Calculated properties

Q: What does anisotropic Eliashberg theory in PBEsol give for LuBC (space group Cmcm)?
A: The superconducting transition temperature from anisotropic Eliashberg theory is 0.0 K.

Task: estimate the DFT (r2SCAN) result for Cs3Sb3O8 (space group #164).
Answer: D_calc 5.12 g/cm³, decomposition energy (negative if stable) 183 meV atom⁻¹ and cohesive energy of the solid 3.82 eV atom⁻¹

Q: What does r2SCAN, of the electrons alone, at long wavelengths give for CsBOS (space group #160)?
A: The Δn is 0.073 and the refractive index is 1.691.

Q: What does DFT (r2SCAN) give for CdS2O7 (space group P21/c)?
A: The formation energy per atom is -1.42 eV atom⁻¹.

Q: What does r2SCAN+rVV10 give for Al3Tl2K2F13 (space group #2)?
A: The rigidity modulus is 19 GPa and the elastic modulus is 50 GPa.

Q: What does DFT (PBE) give for AuSrGe (space group #44)?
A: The formation energy per atom is -0.70 eV atom⁻¹.

Q: What does BLYP give for TaCu (space group P-6m2)?
A: The lowest zone-center optical phonon frequency (negative if imaginary) is 100.7 cm^-1.

Q: What does DFT (r2SCAN) give for SrFeBe2H8 (space group P-3m1)?
A: The D_calc is 3.12 g/cm³ and the cohesive energy of the solid is 2.91 eV atom⁻¹.

Q: What does PET-OMAD-S (machine-learned potential) give for GaNi (space group #166)?
A: The ν (Hill average) is 0.412.

Experiment gives TiO2 (anatase, I41/amd) at ambient pressure a hole mass of 0.8 m_e (298 K).
Q: What does GFN1-xTB (tight binding) give for anatase (TiO2) (at 2.5 GPa) (remark: doubtful)?
A: The orientationally averaged effective hole mass (harmonic average) is 1.169 m0.

Task: estimate the hybrid DFT (HSE06) result for Cs2S2O6 (space group #186).
Answer: theoretical direct gap E_g^dir 7.05 eV

Q: What does PET-OMAD give for antiperovskite InNi3N?
A: The MLIP-predicted thermal pressure coefficient αK_T at room temperature is 6.45 MPa/K.